{"formula": "Ca3Cr2Si3O12", "sg": "Ia-3d", "xc": "rev-vdW-DF2", "volume of the conventional unit cell (160 atoms) [Å³]": 1741, "volume per atom [Å³]": 10.88}
{"formula": "rhombohedral BaAcS2 (barium actinium sulfide)", "sg": "R-3m", "xc": "DFT (r2SCAN)", "volume of the conventional unit cell (hexagonal axes) [Å³]": 364.7, "number of formula units Z": 3}
{"formula": "rhombohedral TiSiO4 (titanium orthosilicate)", "sg": "R3m", "xc": "SevenNet-0 (machine-learned potential)", "volume of the conventional unit cell (hexagonal axes) [Å³]": 1486, "number of formula units Z": 12}
{"formula": "triclinic Cu5Bi2B4O14", "sg": "P-1", "xc": "DFT (r2SCAN)", "volume of the conventional unit cell (25 atoms) [Å³]": 298.2}
{"formula": "tetragonal CdBe4Po4Te", "sg": "I-4", "xc": "DFT (r2SCAN)", "volume of the conventional unit cell [Å³]": 537.8, "number of atoms in the cell": 20}
{"formula": "trigonal SrCa2Se3 (strontium calcium selenide)", "sg": "P-3m1", "xc": "OFR2", "volume of the conventional unit cell (Z = 1) [Å³]": 160.6}
{"formula": "rhombohedral Ac2NiMnO6 (actinium nickel manganese oxide)", "sg": "R-3", "xc": "B3LYP", "volume of the conventional unit cell (hexagonal axes) [Å³]": 374.1, "number of atoms in the cell": 30}
{"formula": "rhombohedral Pd-Ni compound PdNi", "sg": "R-3m", "xc": "MEAM (force field)", "volume of the conventional unit cell (hexagonal axes, 6 atoms) [Å³]": 79.11}
{"formula": "Hf4GaSi3", "sg": "Pmm2", "xc": "DFT (r2SCAN)", "volume of the conventional unit cell [Å³]": 138.0, "number of formula units Z": 1, "volume per atom [Å³]": 17.25}
{"formula": "tetragonal Zr2Si (dizirconium silicide)", "sg": "I4/mcm", "xc": "r2SCAN+D3(BJ)", "volume of the conventional unit cell [Å³]": 229.1, "number of atoms in the cell": 12}
{"formula": "rhombohedral Sc-Ag-Ni-Cd compound Sc4AgNi2Cd", "sg": "R-3m", "xc": "BEEF-vdW", "volume of the conventional unit cell (hexagonal axes, 24 atoms) [Å³]": 451.5, "volume per atom [Å³]": 18.81}
{"formula": "tetragonal ZnIn2Se4 (zinc indium selenide)", "sg": "P-42m", "xc": "vdW-DF3-opt1", "volume of the conventional unit cell (Z = 1) [Å³]": 186.4}